Computed values

YHf2Sn [Cmcm], (001) surface, ending in YHf2Sn over YHf2Sn; r2SCAN; vertical relaxation of surface yttrium (negative towards the centre of the slab) -0.06 Å; vertical relaxation of surface hafnium (negative towards the centre of the slab) -0.09 Å; vertical relaxation of surface tin (negative towards the centre of the slab) 0.00 Å
CsFeOsO6 [P312, No. 149]; r2SCAN+U; VB1–VB2 splitting in the spin channel of the VBM 0.00 eV
BaLu2CoO5 [Pnma, No. 62]; r2SCAN+U; 3d-projected electron count per Co site in the occupied bands 7.2; band center ε_3d − E_VBM of occupied Co states -2.97 eV; 2p-projected electron count per O site in the occupied bands 5.1; band center ε_2p − E_VBM of occupied O states -2.65 eV
Al2CTe [I-42d], holes; HSE06+SOC; Seebeck coefficient α for a doping density of 1e+18/cm³ at 600 K 696 μV/K; Seebeck coefficient α for a doping density of 1e+19/cm³ at 600 K 498 μV/K; Seebeck coefficient α for a doping density of 1e+20/cm³ at 600 K 308 μV/K; Seebeck coefficient α for a doping density of 1e+21/cm³ at 600 K 138 μV/K